First-principles data

Calculations on AuCu15Gd7O32Ta (space group P1, #1) with r2SCAN+U yield a cell volume V of 621.0 Å³, a number of formula units Z of 1 and a volume per atom of 11.09 Å³.
With PBEsol, we obtain for SrHN (space group I4mm) a cell volume V of 83.68 Å³ and a number of atoms in the cell of 6.
With PBEsol, we obtain for LaCr12B6 (space group R-3m) a cell volume V (hexagonal axes) of 612.8 Å³ and a number of atoms in the cell of 57.
Calculations on Mo3TaW (space group Cm, #8) with r2SCAN yield a cell volume V of 161.5 Å³ and a number of atoms in the cell of 10.
With HSE12s, we obtain for GePdTi (space group P-62m, #189) a cell volume V of 138.2 Å³ and a number of atoms in the cell of 9.
Calculations on GaKSe4Sn (space group I222, #23) with r2SCAN+D3 yield a cell volume V of 425.7 Å³ and a number of formula units Z of 2.
Calculations on Co4Fe4Ni4Pd3Pt (space group C2/m, #12) with EAM (force field) yield a cell volume V of 388.6 Å³ and a number of formula units Z of 2.
Calculations on bismuth selenoiodide (BiSeI) (space group Pnma, #62) with r2SCAN+rVV10 yield a cell volume V (Z = 4) of 396.2 Å³.
With WC, we obtain for O4SiSn (space group I-4, #82) a cell volume V of 215.3 Å³ and a number of formula units Z of 2.
Calculations on Hg2S3Sn2Te (space group Cm, #8) with r2SCAN yield a cell volume V (16 atoms) of 429.8 Å³ and a volume per atom of 26.87 Å³.
Calculations on MgNi3Sb3ZnZr (space group Cm, #8) with r2SCAN+rVV10 yield a cell volume V (18 atoms) of 325.6 Å³.
Calculations on CoMn2O4S2 (space group Cm, #8) with r2SCAN+rVV10 yield a cell volume V (18 atoms) of 232.7 Å³.
Calculations on AsSSi (space group P-1, #2) with r2SCAN+rVV10 yield a cell volume V of 139.1 Å³ and a number of formula units Z of 2.
With r2SCAN+rVV10, we obtain for MgZr2SnO6 (space group R3) a cell volume V (hexagonal axes, Z = 3) of 381.9 Å³.
Calculations on Zr3Ge3N8 (space group R3) with SevenNet-l3i5 (machine-learned potential) (remark: doubtful: it relaxed to a cell whose proportions differ from the given one's by over 8%) yield a cell volume V (hexagonal axes) of 541.6 Å³ and a number of atoms in the cell of 42.
Calculations on Cu4HfIn (space group R-3m, #166) with r2SCAN yield a cell volume V (hexagonal axes) of 522.7 Å³ and a number of atoms in the cell of 36.
Calculations on cadmium metastannate (CdSnO3) (space group R-3c, #167) with PBEsol yield a cell volume V (hexagonal axes, Z = 6) of 369.6 Å³ and a volume per atom of 12.32 Å³.
With LDA, we obtain for Ca2ZrTiO6 (space group I4/m) a cell volume V of 234.1 Å³ and a number of formula units Z of 2.
With PET-MAD-S 1.6 (machine-learned potential), we obtain for C6Si5Sn (space group Pm, #6) a cell volume V of 135.0 Å³ and a number of atoms in the cell of 12.
With PBEsol, we obtain for HfMo2N5Ti2 (space group R3m, #160) a cell volume V (hexagonal axes) of 297.7 Å³, a number of atoms in the cell of 30 and a volume per atom of 9.923 Å³.
With PBE+D4, we obtain for LiAgH3 (space group R3c) a cell volume V (hexagonal axes) of 278.4 Å³ and a number of atoms in the cell of 30.
Calculations on MoAl15Bi8As8 (space group C2) with r2SCAN+rVV10 yield a cell volume V of 1722 Å³ and a number of formula units Z of 2.
With r2SCAN+D3(BJ)-ATM, we obtain for Fr2I5P (space group I4mm, #107) a cell volume V (16 atoms) of 776.3 Å³.
With SevenNet-0 (machine-learned potential), we obtain for ilmenite-type sodium manganese trichloride a cell volume V (hexagonal axes) of 719.4 Å³ and a number of formula units Z of 6.
With HSE06, we obtain for O7Sc2Ti2 (space group C2/m, #12) a cell volume V (22 atoms) of 263.3 Å³ and a volume per atom of 11.97 Å³.
With r2SCAN+rVV10, we obtain for AlAs10Ga7In2 (space group P1, #1) a cell volume V (20 atoms) of 470.6 Å³.
With r2SCAN, we obtain for Al8La3Mg (space group R3m, #160) a cell volume V (hexagonal axes, 36 atoms) of 776.9 Å³.
With r2SCAN, we obtain for Ca2Ga7Mg12 (space group P-3, #147) a cell volume V of 442.9 Å³, a number of atoms in the cell of 21 and a volume per atom of 21.09 Å³.
With LDA, we obtain for Co2MgP2 (space group I4/mmm, #139) a cell volume V (10 atoms) of 122.3 Å³.
With r2SCAN, we obtain for CoMgMn2 (space group F-43m, #216) (remark: not the ground state) a cell volume V of 228.8 Å³, a number of atoms in the cell of 16 and a volume per atom of 14.30 Å³.
Calculations on As4La5Sb (space group I4/mmm, #139) with PBEsol yield a cell volume V of 590.8 Å³ and a number of formula units Z of 2.
With r2SCAN, we obtain for Sr2SiSeS3 (space group P21) a cell volume V (14 atoms) of 363.7 Å³ and a volume per atom of 25.98 Å³.